Calculated properties

formula; space group; method; remark; B/G; longitudinal wave velocity [km s⁻¹]; S-wave velocity VS [km s⁻¹]; vm [km s⁻¹]; Debye temperature θD [K]; lower limit of lattice thermal conductivity [W m-1 K-1]
monoclinic CoCr3(PO4)4; Pm, No. 6; r²SCAN+U; -; 1.25; 6.74; 4.19; 4.62; 622; 1.7
Ti4VMn5; P4/mmm; r2SCAN meta-GGA; metallic, and in good metals electrons carry most of the heat; 1.57; 5.08; 2.98; 3.31; 412; 1.1
hexagonal Zr3Ti3Ge2P; P-62m, No. 189; r2SCAN meta-GGA; metallic, and in good metals electrons carry most of the heat; 1.55; 6.59; 3.88; 4.30; 492; 1.2
ZrPtSn; F-43m; r2SCAN meta-GGA; -; 2.08; 4.81; 2.61; 2.91; 311; 0.72
tetragonal Sr2Ta5O9; P4/mmm, No. 123; r2SCAN meta-GGA; metallic, and in good metals electrons carry most of the heat; 1.77; 6.15; 3.49; 3.88; 493; 1.3
La3YAu4; P4/mmm; r2SCAN meta-GGA; metallic, and in good metals electrons carry most of the heat; 3.51; 3.19; 1.45; 1.63; 165; 0.39
rhombohedral AlGeS; R-3m, No. 166; r²SCAN+rVV10; -; 1.61; 4.82; 2.81; 3.12; 331; 0.74
tetragonal Sc2CuAg; P4/mmm, No. 123; r2SCAN meta-GGA; metallic, and in good metals electrons carry most of the heat; 2.40; 4.95; 2.56; 2.87; 323; 0.80
hexagonal Sr2Cu3Al6; P-62m, No. 189; r2SCAN meta-GGA; metallic, and in good metals electrons carry most of the heat; 1.73; 5.39; 3.08; 3.42; 376; 0.88
beta-RuP4; -; r2SCAN meta-GGA; -; 1.35; 8.07; 4.93; 5.44; 648; 1.6
Ca2Mg12Pd7; P-6; r2SCAN meta-GGA; metallic, and in good metals electrons carry most of the heat; 2.98; 4.54; 2.19; 2.46; 271; 0.68
orthorhombic Pd8PtSb2; Immm, No. 71; r2SCAN meta-GGA; metallic, and in good metals electrons carry most of the heat; 4.02; 4.29; 1.86; 2.10; 245; 0.69
SrGeS3; C2/m; r²SCAN+rVV10; -; 2.01; 4.40; 2.41; 2.68; 277; 0.62
Suzuki-type Na6MgBr8; -; r²SCAN+rVV10; -; 1.62; 3.41; 1.99; 2.21; 219; 0.46
trigonal RbK2GdV2O8; P-3m1, No. 164; r2SCAN meta-GGA; -; 1.76; 4.73; 2.69; 2.99; 347; 0.85
Ca2PtGa3; Cm; r2SCAN meta-GGA; metallic, and in good metals electrons carry most of the heat; 1.86; 4.21; 2.36; 2.62; 285; 0.66